Simulation summary

| formula | symmetry | theory | vibrational entropy at 298 K (PBEsol) [J/(mol K)] | min ω<sub>ph</sub>(q) over cell-doubling q (PBEsol, < 0 if imaginary) [cm-1] | highest Γ-point phonon frequency without LO-TO splitting (PBEsol) [cm-1] | average phonon wavenumber in GGA-PBEsol [cm-1] | ZPE (PBEsol) [meV per atom] | edge ratio ν<sub>high</sub>/ν<sub>low</sub> of the lowest-frequency vibrational band gap calculated with PBEsol (1 if no gap opens) |
|---|---|---|---|---|---|---|---|---|
| Ba1 Cu1 Fe1 O5 Sm1 | P4mm | PBEsol, harmonic | 216.9 | 54 | 591 | 277 | 51.5 | 1 |
| Cs1 Na1 Pd1 Sb2 | Cmcm | harmonic phonons (PBEsol, with r2SCAN's Born charges) | 237.5 | 24 | 234 | 99 | 18.5 | 1 |
| rock-salt SnAs | Fm-3m | PBEsol, harmonic | 84.6 | 43 | 97 | 111 | 20.6 | 1 |
| half-Heusler ErAuPb | - | PBEsol, harmonic | 138.0 | 50 | 126 | 96 | 17.9 | 1 |